When BaCaCuZn4Ge3 [P-4m2] is calculated with HSEsol, the conventional cell volume (20 atoms) is 388.1 Å³.
When WB2 [R-3m] is calculated with r2SCAN-L, the cell volume (hexagonal axes, 18 atoms) is 165.5 Å³ and the volume per atom is 9.196 Å³.
When hexagonal PtPb [P6$_{3}$/mmc] is calculated with r2SCAN-L, the unit cell volume (4 atoms) is 92.36 Å³ and the volume per atom is 23.09 Å³.
We ran DFT-r2SCAN on triclinic Hg$_{16}$Cd$_{15}$PtO$_{16}$Se$_{16}$ [P1] and found that its volume of the unit cell (64 atoms) is 1359 Å³.
We ran DFT-PBEsol on Ti2GeSi3 [P2/c] and found that its volume of the unit cell (12 atoms) is 171.0 Å³.
When cubic AuCo$_{4}$GaS$_{8}$ [F-43m] is calculated with PET-OMat-S (machine-learned potential), the unit cell volume is 913.3 Å³ and the number of atoms in the cell is 56.
We ran DFT-r2SCAN on Pr24Mg7Ir [P4/mmm] and found that its cell volume V is 1025 Å³ and its number of atoms in the cell is 32.
We ran PET-OMat-S (machine-learned potential) on trigonal W$_{4}$Mo$_{3}$N$_{7}$ [P3m1] and found that its unit cell volume is 144.1 Å³ and its number of atoms in the cell is 14.
When orthorhombic Ge$_{4}$Te [Cmcm] is calculated with r2SCAN+rVV10, the cell volume V (20 atoms) is 513.0 Å³.
We ran DFT-r2SCAN on rhombohedral Zr$_{2}$BS [R-3m] and found that its unit cell volume (hexagonal axes) is 197.8 Å³, its number of atoms in the cell is 12 and its volume per atom is 16.48 Å³.
When monoclinic AgCu$_{2}$Ga$_{5}$ [Cm] is calculated with DFT-r2SCAN, the volume of the unit cell (16 atoms) is 250.6 Å³ and the volume per atom is 15.66 Å³.
When hexagonal BaPd [P6$_{3}$/mmc] is calculated with DFT-r2SCAN, the volume of the unit cell (4 atoms) is 124.5 Å³.
We ran r2SCAN+U on trigonal CsInNpCl$_{6}$ [P312] and found that its cell volume is 362.2 Å³, its number of formula units Z is 1 and its volume per atom is 40.25 Å³.
When Y3Au4Ga7 [Immm] is calculated with DFT-r2SCAN, the unit cell volume is 537.6 Å³ and the number of formula units Z is 2.
We ran DFT-r2SCAN on Lu2Ni5C3 [P4/mbm] and found that its cell volume V is 246.2 Å³, its number of formula units Z is 2 and its volume per atom is 12.31 Å³.
We ran DFT-r2SCAN on hexagonal LaCuO$_{2}$ [P6$_{3}$/mmc] and found that its conventional cell volume is 144.6 Å³, its number of formula units Z is 2 and its volume per atom is 18.07 Å³.
We ran DFT-r2SCAN on Pt3In2Te2 [R-3m] and found that its volume of the unit cell (hexagonal axes) is 452.4 Å³ and its number of formula units Z is 3.
We ran DFT-r2SCAN on BaHgPF [P4/nmm] and found that its volume of the unit cell is 180.0 Å³ and its number of atoms in the cell is 8.
We ran PET-OMat-S (machine-learned potential) on Nb3TaCo4Si4 [Pmm2] and found that its conventional cell volume is 165.8 Å³ and its number of formula units Z is 1.
When monoclinic TeSe$_{11}$ [C2] is calculated with r2SCAN+rVV10, the volume of the unit cell is 659.6 Å³ and the number of atoms in the cell is 24.
When triclinic H$_{5}$As$_{2}$PO$_{10}$ [P-1] is calculated with MACE-MPA-0+D3(BJ) (machine-learned potential), the volume of the unit cell (18 atoms) is 187.0 Å³.
When orthorhombic FeOCl [Pmmn] is calculated with r2SCAN+U, the unit cell volume is 102.9 Å³ and the number of formula units Z is 2.
We ran DFT-r2SCAN on CrBO3 [R-3c] and found that its conventional cell volume (hexagonal axes) is 259.2 Å³ and its number of atoms in the cell is 30.
We ran DFT-PBEsol on hcp Hf [P63/mmc] and found that its cell volume is 43.08 Å³, its number of atoms in the cell is 2 and its volume per atom is 21.54 Å³.
When rhombohedral La$_{2}$PtNi$_{3}$ [R-3m] is calculated with vdW-DF-cx, the conventional cell volume (hexagonal axes) is 305.2 Å³ and the number of formula units Z is 3.
We ran DFT-HSE06 on orthorhombic Li$_{2}$Ba$_{2}$BiSb [Imma] and found that its unit-cell volume (Z = 4) is 760.4 Å³.
We ran PW91 on monoclinic SiSn [Cm] and found that its unit cell volume is 670.4 Å³ and its number of formula units Z is 12.
We ran r2SCAN+rVV10 on GeSi4 [P41212] and found that its conventional cell volume (20 atoms) is 418.8 Å³.
When monoclinic AuAg$_{4}$CuSn$_{4}$ [Pm] is calculated with DFT-PBEsol, the unit cell volume is 206.7 Å³ and the number of atoms in the cell is 10.
When monoclinic TiMoAl$_{6}$ [C2/m] is calculated with optB88-vdW, the volume of the unit cell is 248.0 Å³ and the number of formula units Z is 2.
We ran DFT-r2SCAN on Mg4 S10 Se1 Te1 [No. 2] and found that its cell volume V (16 atoms) is 340.0 Å³.
When V2MoCrN4 [P-6m2] is calculated with DFT-PBEsol, the unit-cell volume (8 atoms) is 69.17 Å³ and the volume per atom is 8.646 Å³.